Simulation summary

crystal	space group	functional	result
Ba2OTe	No. 129	r2SCAN	conventional cell volume 258.8 Å³; number of atoms in the cell 8
Si2CGe	No. 115	GFN1-xTB (tight binding)	conventional cell volume 130.1 Å³; number of formula units Z 2
YAl2N3	No. 164	PBE+D3(BJ)	conventional cell volume (Z = 2) 149.9 Å³
Fe2As	No. 129	PBEsol	conventional cell volume 73.67 Å³; number of atoms in the cell 6
BaFe2TeO6	No. 36	r2SCAN	conventional cell volume 528.4 Å³; number of formula units Z 4
Pb(C3H2O2N3)Br·H2O	No. 33	HSE06	conventional cell volume (Z = 4) 797.4 Å³
Mo2SiP	No. 31	HSE06	conventional cell volume (Z = 2) 115.1 Å³
BaCaMo2O8	No. 82	PET-OMat-S (machine-learned potential)	conventional cell volume 371.2 Å³; number of formula units Z 2
Sr2PtCoSi2	No. 115	PBEsol	conventional cell volume (Z = 1) 135.7 Å³; volume per atom 22.61 Å³
Y4Rh4PbSi3	No. 107	PET-OMat-S (machine-learned potential)	conventional cell volume 483.4 Å³; number of formula units Z 2
CoPtSi2	No. 26	PET-OMat-S (machine-learned potential)	conventional cell volume 107.6 Å³; number of atoms in the cell 8
SrLi2GeS2Se2	No. 5	rev-vdW-DF2	conventional cell volume (Z = 2) 360.3 Å³; volume per atom 22.52 Å³
Ba2Cd	No. 139	r2SCAN+rVV10	conventional cell volume 275.6 Å³; number of atoms in the cell 6
AgNi2AlO4	No. 121	PBEsol	conventional cell volume (16 atoms) 183.2 Å³
ordered In0.2Al0.8Sb0.2As0.8	No. 160	PET-OMAD-S (machine-learned potential)	conventional cell volume (hexagonal axes) 753.5 Å³; number of atoms in the cell 30
BaIn2O4	No. 166	r2SCAN+D3(BJ)	conventional cell volume (hexagonal axes, 21 atoms) 359.0 Å³